Simulation summary

r2SCAN+rVV10 predicts that InMoO6 (P-1, triclinic) (remark: the magnetic order is undecided) has a net moment of 0.50 μB/formula unit. DFT (PBEsol) gives cesium pentafluoroaluminate (P4/mmm, tetragonal) a M_tot of 0.00 μB per formula unit. DFT (r2SCAN) predicts that MgCo2Ge (Fm-3m) has a total magnetic moment per formula unit of 0.00 μB. DFT (r2SCAN) predicts that Ba2Ni2GeP (C2/m, monoclinic) (remark: the magnetic order is undecided) has a total spin moment of 0.00 μB per formula unit. HSEsol gives Pb3Pt2Sn3O16 (P2, monoclinic) a magnetic moment of 0.00 μB per formula unit. DFT (r2SCAN) gives MgIO4(IO3) (P1, triclinic) a magnetic moment of 0.00 μB per formula unit. DFT (r2SCAN) predicts that CaYRu4 (F-43m, cubic) has a total magnetic moment per formula unit of 3.31 μB. DFT (PBE) predicts that PdNi5 (C2/m, monoclinic) (remark: another spin order may be lower) has a total spin moment per formula unit of 3.6 μB.